Compound; Space group; Theory; Result
Fe7Pd; Pmmm; rVV10; unit cell volume (Z = 1) 99.49 Å³
boron subarsenide; R-3m, rhombohedral; r2SCAN; "volume of the unit cell (hexagonal axes) 387.2 Å³; number of formula units Z 6; volume per atom 9.220 Å³"
Sr4Bi3F17; R-3, rhombohedral; r2SCAN+rVV10; conventional cell volume (hexagonal axes, 144 atoms) 2017 Å³
KLiGeCl6; F-43m, cubic; HSE06; "unit-cell volume 919.7 Å³; number of atoms in the cell 36; volume per atom 25.55 Å³"
VFeAs2; Pmc2_1, orthorhombic; r2SCAN; cell volume (8 atoms) 124.0 Å³
carbon ditelluride; Pnma, orthorhombic; HSE06+D3; "volume of the unit cell 458.6 Å³; number of atoms in the cell 12"
lead monosulfide; I4/mmm, tetragonal; LDA; "unit cell volume 99.43 Å³; number of atoms in the cell 4; volume per atom 24.86 Å³"
B2 BePd; Pm-3m, cubic; PW91; "conventional cell volume 22.76 Å³; number of formula units Z 1; volume per atom 11.38 Å³"
Ba2PCl; R-3m; HSE06; "volume of the conventional unit cell (hexagonal axes) 428.3 Å³; number of atoms in the cell 12"
InP3; R-3m; r2SCAN; "volume of the unit cell (hexagonal axes) 489.1 Å³; number of formula units Z 6"
LiNi2TiO6; R3, rhombohedral; r2SCAN; "unit cell volume (hexagonal axes) 279.3 Å³; number of atoms in the cell 30; volume per atom 9.310 Å³"
barium orthoplumbate; Pbam, orthorhombic; HSE12; "conventional cell volume 245.7 Å³; number of formula units Z 2; volume per atom 17.55 Å³"